ordered Sr0.75Ca0.25Br2 [R-3m, #166] by r2SCAN + spin-orbit coupling → r2SCAN-calculated gap including spin-orbit effects 4.85 eV
LaPtSn3 [P21/m, #11] by r2SCAN → volume-normalized absorption cross section of a small nanosphere in water (400–700 nm) 12 μm²/μm³, volume-normalized absorption cross section of a small nanosphere in water (700–1350 nm) 3.8 μm²/μm³
UOF4 [R3m] by r2SCAN → crystallographic density Dx 5.63 g/cm^3
ordered AlP0.5Sb0.5 [Pmc21, #26], +2.4% uniaxial strain along [001] by r2SCAN (remark: doubtful) → static dielectric constant ε0 11.0
CsLaFeZr6Cl18 [P-31c, #163] by r2SCAN+rVV10 → unsigned quadrupole coupling constant (QCC) of La 8.33 MHz, highest-frequency La NQR line 1.79 MHz, EFG Vzz (Fe) -0.082 ×10²¹ V/m², asymmetry parameter η of the Fe EFG tensor 0.00, EFG Vzz (Zr) -8.39 ×10²¹ V/m², asymmetry parameter η of the Zr EFG tensor 0.04
Al2O3(01−12) (corundum type) with a Cd(0001) overlayer by r2SCAN+rVV10 (remark: this method failed a lab check: a work of adhesion's change between two substrates) → separation work 0.670 J/m2, work of adhesion (lesser of the work of separation and twice the metal surface energy) 0.669 J/m2, Young–Dupré contact angle 62.9 degrees
glassy La2O3–SiO2 (37.9 mol% La2O3, 62.1 mol% SiO2) by r2SCAN+rVV10 (remark: a learned potential made the glass) → minimum thermal conductivity κ_min at 300 K from the Cahill model 0.78 W m-1 K-1, high-temperature k_min from the Cahill model 0.85 W m-1 K-1, longitudinal sound velocity 4.57 km s⁻¹, shear wave speed 2.32 km s⁻¹
Y2RuIn3 [P63/mmc] by r2SCAN → electronic DOS at the Fermi energy 0.51 per eV per atom